InGaAlN3 in Cm | DFT-PBEsol | volume of the unit cell (12 atoms) 147.1 Å³
La4SnP in P4/mmm | MS1 | unit cell volume 195.3 Å³ | number of formula units Z 1 | volume per atom 32.54 Å³
TaNb2Al9 in C2/m | DFT-r2SCAN | volume of the conventional unit cell (Z = 2) 376.3 Å³
HgGe2Bi2 in C2/m | r2SCAN+rVV10 | unit-cell volume 2333 Å³ | number of atoms in the cell 80
MgZrO3 in P4mm | rev-vdW-DF2 | cell volume (Z = 1) 70.80 Å³
BaAu4In4 in I422 | DFT-r2SCAN | cell volume V (Z = 2) 477.4 Å³
HgZnAl6 in P4/mmm | DFT-PBEsol | conventional cell volume 134.6 Å³ | number of atoms in the cell 8
W2Si3Ge in Amm2 | DFT-r2SCAN | conventional cell volume 169.2 Å³ | number of atoms in the cell 12 | volume per atom 14.10 Å³
rock-salt CaSe in Fm-3m | DFT-PBEsol | cell volume V 202.8 Å³ | number of atoms in the cell 8
Mo3S4Te2 in P3m1 | SCAN+rVV10 | cell volume (Z = 1) 186.9 Å³
HfFeSi in Pnma | DFT-r2SCAN | volume of the conventional unit cell 178.8 Å³ | number of atoms in the cell 12
BiSbS3 in C2/m | DFT (LDA) | unit cell volume 456.6 Å³ | number of atoms in the cell 20 | volume per atom 22.83 Å³
rutile GeO2 | DFT-r2SCAN | cell volume 55.86 Å³ | number of formula units Z 2 | volume per atom 9.310 Å³
W2GaP in P4mm | SOGGA11 | unit cell volume (Z = 1) 61.34 Å³
MoSi2-type Au2Al in I4/mmm | DFT-PBEsol | cell volume 96.79 Å³ | number of formula units Z 2
ZrCuAl2 in P4/mmm | revTPSS | unit cell volume 64.03 Å³ | number of formula units Z 1